HfAgCu (P4/nmm, No. 129)
functional: GGA-PBEsol
direction-averaged Drude plasma frequency: 3.052 eV
unscreened plasma energy in the basal plane: 3.426 eV
bare c-axis plasma frequency ωp,c: 2.115 eV
orientation-averaged ρλ product: 21.29 10⁻¹⁶ Ω m²
ρλ perpendicular to the c-axis: 16.35 10⁻¹⁶ Ω m²
c-axis resistivity–mean free path product: 53.72 10⁻¹⁶ Ω m²

LaPtZn (P63/mmc, No. 194)
functional: r²SCAN
direction-averaged Drude plasma frequency: 4.976 eV
unscreened plasma energy in the basal plane: 5.151 eV
bare c-axis plasma frequency ωp,c: 4.605 eV
orientation-averaged ρλ product: 12.29 10⁻¹⁶ Ω m²
ρλ perpendicular to the c-axis: 11.57 10⁻¹⁶ Ω m²
c-axis resistivity–mean free path product: 14.05 10⁻¹⁶ Ω m²

hexagonal titanium diboride
functional: GGA-PBEsol
remark: doubtful
direction-averaged Drude plasma frequency: 3.588 eV
bare c-axis plasma frequency ωp,c: 3.365 eV

strontium disilicide (P63mc, No. 186)
functional: GGA-PBEsol
remark: doubtful: two programs disagree under PBEsol
direction-averaged Drude plasma frequency: 2.380 eV